DFT results

Crystal	Symmetry	Case	Theory	Remark	Result	measured
hexagonal Ir2Al3	P6_3/mmc	at 6 GPa	PET-OMAD-S (machine-learned potential)	-	volume 16 A^3/atom	-
amorphous Si54Ca35La11 oxide	-	-	r²SCAN with HSE06's shift	a learned potential made the glass	refractive index (633 nm) 1.677	-
chalcopyrite In0.5Ga0.5P	-	-	DFT-r2SCAN	-	r2SCAN band gap at 300 K 1.44 eV	In0.5Ga0.5P (phase not stated): band gap = 1.83 eV (p-type)
IrSi/GaSb(100) Schottky contact	-	-	r²SCAN with HSE06 band edges	this method failed a lab check: a barrier's change between two contacts on one III–V crystal; this method failed a lab check: a barrier's change between two nitrides or other such compounds on Si or Ge	electron injection barrier 0.26 eV; hole injection barrier 0.28 eV	-
tetragonal Mg3In4Ga	I4/mmm	-	DFT-r2SCAN	metallic, and in good metals electrons carry most of the heat	B/G 3.73; longitudinal elastic wave velocity (v_l) 3.39 km/s; transverse sound velocity 1.51 km/s; Debye-averaged speed of sound 1.70 km/s; Debye characteristic temperature 179 K; minimum phonon thermal conductivity 0.45 W/(m·K)	-
monoclinic niobium sesquioxide (Nb2O3)	C2/c	(100)-oriented surface, terminated by O over Nb	DFT-r2SCAN	-	direction-averaged surface stress (tensile positive) 1.3 N/m	-
trigonal PtRuCu2Al6	P3m1	-	GAM	-	volume 16 A^3/atom	-
orthorhombic Cr2CoIr	Pmm2	-	DFT-r2SCAN	-	Cr-3d N(E_F) per eV per Cr atom 0.60; Co-3d N(E_F) per eV per Co atom 0.61; Ir-5d N(E_F) per eV per Ir atom 0.40	-
rhombohedral Tl2CaPbO6	R3	-	r²SCAN shifted to the HSE06 gap	-	ordinary index n_o at 589 nm (E ⊥ c) 2.75; index of refraction along c at a wavelength of 589 nm 2.60	-
MoS2/MoSi2N4 vdW heterojunction	-	-	r²SCAN+rVV10	-	interlayer binding energy per unit area 19.30 meV/Å²; van der Waals gap 3.304 Å; interface dipole energy 0.148 eV	-
monoclinic NbMo3S8	Cm	2D slab, 2 layers	rVV10	-	energy of cleavage 0.5 J/m2	-
ZrPd5Zn	P4/mmm	-	DFT-r2SCAN	-	computed energy band gap 0.0 eV	-
Li4Sr3Si2N6	C2/m	(11-1) surface, ending in Li over LiSrN, from the bulk band edges	DFT-r2SCAN	-	valence band maximum below the vacuum level 2.6 eV	-
BiRh2Te3	P-3m1	-	DFT-HSE06	-	computed energy band gap 0.0 eV	-
Sr2La3CoFe4O15	R3m	-	r²SCAN+U	-	occupation n_5d per La atom 1.1; band center ε_5d − E_F of occupied La states -3.20 eV; occupation n_4f per La atom 0.2; band center ε_4f − E_F of occupied La states -2.24 eV; occupation n_3d per Co atom 7.1; band center ε_3d − E_F of occupied Co states -2.14 eV	-
hexagonal Y3RhGa3Sn2	P-62m	-	DFT-r2SCAN	-	imaginary part of the interband dielectric function at 0.5 eV 14; imaginary part of the interband dielectric function at 0.75 eV 11; imaginary part of the interband dielectric function at 1 eV 15; imaginary part of the interband dielectric function at 1.25 eV 21; imaginary part of the interband dielectric function at 1.5 eV 29; imaginary part of the interband dielectric function at 2 eV 21	-
monoclinic Nb2MoTe6	C2/m	-	r²SCAN+rVV10	-	N(E_F) 0.30 per eV per atom	-
tetragonal CaSc2Pd3	P4/mmm	-	DFT-r2SCAN	-	average Bader volume per Ca atom 14.1 Å3; average Bader volume per Sc atom 10.8 Å3; average Bader volume per Pd atom 26.4 Å3	-
triclinic Na4Sb2O5	P1	-	DFT-HSE06	-	computed smallest direct gap 3.63 eV	-
GdBi3O4Br4	P4mm	-	r²SCAN+rVV10	-	zz component of the Gd electric-field-gradient tensor in its principal axis system 13.9 ×10²¹ V/m²; EFG asymmetry (Gd) 0.00; magnitude of C_Q(Gd) 427 MHz; frequency of the uppermost Gd NQR line 214 MHz	-
monoclinic ordered AuSe0.5S0.5	Cm	holes	HSE06 + spin-orbit coupling	-	S at carrier concentration 1e+18 cm⁻³ and T = 900 K -77 μV K⁻¹; S at carrier concentration 1e+19 cm⁻³ and T = 900 K 315 μV K⁻¹; S at carrier concentration 1e+20 cm⁻³ and T = 900 K 267 μV K⁻¹; S at carrier concentration 1e+21 cm⁻³ and T = 900 K 108 μV K⁻¹	-
tetragonal Mg2CdZnTe4	P-4m2	+3% biaxial strain in the (110) plane	DFT-r2SCAN	-	static ε_r 9	-
tetragonal MnPtZn2	I4/mmm	-	DFT-r2SCAN	-	average Bader volume per Mn atom 11.2 Å3; average Bader volume per Pt atom 21.0 Å3; average Bader volume per Zn atom 12.3 Å3	-
hexagonal Nd3Ni13B2	P6/mmm	-	vdW-DF-cx	-	longitudinal sound speed c_l 5.53 km/s; transverse speed of sound 2.96 km/s; Debye characteristic temperature 420 K	Debye temperature = 285.9 K (calorimetric)
monoclinic Ba4SiCl4	C2/m	-	PET-MAD-S 1.6 (machine-learned potential)	-	lowest Γ-point phonon frequency excluding acoustic modes (imaginary reported as negative) 41.86 1/cm	-
La4PdIn	C2/c	-	DFT-r2SCAN	-	CIELAB lightness L* 84; CIE 1976 a* coordinate -2; CIELAB b* 5; chroma (C*_ab) 6	-
monoclinic NpHI6	C2/m	-	r²SCAN+rVV10	-	hole mass 7° off [101] 0.66 m₀; b-axis hole effective mass 0.82 m₀; hole mass 7° off [10−1] 9.4 m₀	-
TlAgScCl6	C2	-	r²SCAN+rVV10	-	E_hull 64 meV/atom; crystal binding energy relative to isolated atoms 3.51 eV per atom; density ρ 3.75 g/cc; formation energy with SOC -1.537 eV per atom	-
calcium scandium silicate garnet	-	-	r²SCAN shifted to the HSE06 gap	-	refractive index n (λ → ∞) 1.77; high-frequency dielectric constant 3.13; refractive index at a wavelength of 589 nm 1.79; Abbe number 58; photon energy at which the direct absorption coefficient reaches 1 μm⁻¹ 6.71 eV; computed absorption threshold measured from the band-gap energy 0.67 eV	-
tetragonal LaMg2Ag4	I4/mmm	on the lattice of SrMg2Ag4	vdW-DF2	doubtful	density of states within about 0.2 eV of the Fermi energy 0.613 states/eV per atom	-
monoclinic Sr3Mg4In2	C2/m	-	DFT-r2SCAN	-	intraband plasma frequency 3.08 eV; r.m.s. Fermi speed 4.84 ×10⁵ m/s; product of resistivity and mean free path 27.4 ×10⁻¹⁶ Ω m²; lowest Drude plasma frequency 2.55 eV; largest principal plasma frequency 3.53 eV; ρλ along the most favorable axis 22.4 ×10⁻¹⁶ Ω m²	-
orthorhombic Cu2SiSSe2	Cmc2_1	(100)-oriented surface, 5.7 Å film	DFT-HSE06	-	computed min. direct gap 2.757 eV	-